* B2 RuAl: CHGNet 0.3.0 (machine-learned potential) unit cell volume (2 atoms) 26.96 Å³
* gray Se: PET-OMat-S (machine-learned potential) cell volume V 89.43 Å³, number of atoms in the cell 3, volume per atom 29.81 Å³
* Cd4HgS4Se in R3m: r2SCAN unit-cell volume (hexagonal axes) 785.4 Å³, number of formula units Z 3
* hcp Y in P63/mmc: HSE06 cell volume V 67.92 Å³, number of atoms in the cell 2
* rutile IrO2: PBE cell volume 65.75 Å³, number of atoms in the cell 6
* CoRh4Al5 in P4/mmm: r2SCAN cell volume V 128.6 Å³, number of atoms in the cell 10, volume per atom 12.86 Å³
* Nd3CuGe2 in Pnma: r2SCAN conventional cell volume 601.2 Å³, number of formula units Z 4
* Cs4Na2Li2TeSe3 in Fmm2: B3LYP cell volume 1695 Å³, number of atoms in the cell 48
* KB5C in P4mm: r2SCAN unit cell volume 70.00 Å³, number of formula units Z 1, volume per atom 10.00 Å³
* PtSnS in Pca21: AM05 conventional cell volume 230.4 Å³, number of atoms in the cell 12
* GaSe in F-43m: PBEsol volume of the unit cell 223.0 Å³, number of atoms in the cell 8, volume per atom 27.88 Å³
* 1T-CrTe2 in P-3m1: revPBE+D3 (remark: D3 may have made this false) unit cell volume 69.51 Å³, number of atoms in the cell 3